Computed values

compound; symmetry; system; theory; remark; result; measured
AlGaIrRu; #216; -; r2SCAN; -; "unscreened plasma energy of free electrons 6.62 eV; lowest plasmon 19.98 eV; sunlight absorbed by an opaque piece 43 %; daylight through a 10 nm film 41 %; mean interband ε2 from 800 to 2500 nm 6.2"; -
In2Ba; #74; valence-band holes; r2SCAN with spin–orbit coupling; The undoped crystal's own electrons and holes change the coefficient by 10 μV/K or more up to 10²¹ per cm³ at 300 K, up to 10²¹ at 600 K and up to 10²¹ at 900 K, and the second set's often at heavier doping and lower temperature too. Those values hang on the overlap, and on giving electrons and holes the same relaxation time. r2SCAN can close a real gap. HSE06 gives these bands no gap; "Seebeck coefficient at 900 K (doping 1e+18 per cm³) 3 μV/K; Seebeck coefficient at 900 K (doping 1e+19 per cm³) 4 μV/K; Seebeck coefficient at 900 K (doping 1e+20 per cm³) 5 μV/K; Seebeck coefficient at 900 K (doping 1e+21 per cm³) 19 μV/K"; -
LuP2O2N3; P21/c; -; r2SCAN; -; volume 11.9 Å³ per atom; -
Al2Mg3La; #71; -; r2SCAN; -; "plasma frequency 2.40 eV; rms Fermi velocity 4.79 ×10⁵ m/s; resistivity times mean free path 43.7 ×10⁻¹⁶ Ω m²; lowest plasma frequency 2.32 eV; highest plasma frequency 2.47 eV; resistivity times mean free path along best axis 41.3 ×10⁻¹⁶ Ω m²"; -
trigonal Cr5S6; -; -; r2SCAN; -; bulk modulus 82 GPa; -
Al6AgCuNi4; #12; -; HSE06; -; formation energy -0.50 eV per atom; -
CdSnAs2; P-4m2; -1.2% biaxial strain in the (001) plane; r2SCAN; -; "lowest optical phonon at the zone centre (negative if imaginary) 43.00 cm⁻¹; mean lattice thermal conductivity at 300 K 9.763 W/(m K); lattice thermal conductivity across the c axis at 300 K 10.31 W/(m K); lattice thermal conductivity along the c axis at 300 K 8.675 W/(m K); mean lattice thermal conductivity at 300 K with a single isotope of each element 10.04 W/(m K)"; unstrained CdSnAs2 (chalcopyrite, I-42d): thermal conductivity = 4 W/(m K) (300 K)
BaSr7; Fm-3m; -; r2SCAN; -; "log moment slope with log volume 0.17; hydrostatic bulk modulus 11.6 GPa"; -
Sr5Cu2O8; I4/mmm; -; r2SCAN; -; formation energy -2.27 eV per atom; -
CoCaSi; #129; -; r2SCAN+rVV10; -; "interband ε2 (0.5 eV) 24; interband ε2 (0.75 eV) 22; interband ε2 (1 eV) 18; interband ε2 (1.25 eV) 18; interband ε2 (1.5 eV) 15; interband ε2 (2 eV) 11"; -
InAl4Te7; Pmn21; -; r2SCAN+rVV10; -; distance to the next valence band of its spin 0.00 eV; -
Si(110)/MoPt2Si3 interface; -; -; r2SCAN; -; interface energy 0.95 J/m²; -
PtRhLa2Si4; #38; -; r2SCAN; -; "states at Fermi level with spin-orbit coupling 0.47 per eV per atom; cohesive energy with spin-orbit coupling 5.56 eV/atom"; -
green phase Er211; -; -; r2SCAN; -; "hole mass (along a) 10 m_e; hole mass (along b) 17 m_e; hole mass (along c) 31 m_e"; -
SrSnTe2; P21/c; -; r2SCAN+rVV10; -; "electrons per atom (filled shells, Sn 5s) 1.9; band centre from the valence band top (filled shells, Sn 5s) -6.11 eV; electrons per atom (filled shells, Sn 5p) 2.0; electrons per atom (filled shells, Te 5s) 1.8; band centre from the valence band top (filled shells, Te 5s) -10.95 eV; electrons per atom (filled shells, Te 5p) 4.9"; -
Al3RuHf2; #194; -; rSCAN; -; volume 16.6 Å³ per atom; -